First-principles data

We ran r²SCAN on rhombohedral Na2SrSnS4 in R3c, rhombohedral and found that its formation energy relative to the convex hull is 19 meV per atom, its cohesive energy per atom is 3.75 eV atom⁻¹, its volumetric mass density is 3.21 g cm⁻³ and its heat of formation with spin-orbit effects included is -1.371 eV atom⁻¹. In the lab, it shows a density of 3.248 g/cm³ (trigonal, calculated from X-ray cell). When monoclinic NaTl(SeO4)2 in C2/m, monoclinic is calculated with r²SCAN, the formation energy relative to the convex hull is 0.0 meV per atom, the cohesive energy per atom is 3.51 eV atom⁻¹, the volumetric mass density is 4.83 g cm⁻³ and the heat of formation with spin-orbit effects included is -0.922 eV atom⁻¹.